DFT results

With r²SCAN shifted to the HSE06 gap, we obtain for Ba2ZnF6 (I4/mmm) a refractive index n (λ → ∞) of 1.56, an electronic part of the relative permittivity (ε_el) of 2.45, a 589 nm refractive index of 1.57, a double refraction at long wavelengths of 0.003, a birefringence at 589 nm of 0.003 and an Abbe no. of 88.